DFT results

LAK gives FeIn (P6/mmm, no. 191) (remark: another spin order may be lower) a net magnetic moment of 2.50 μB/formula unit.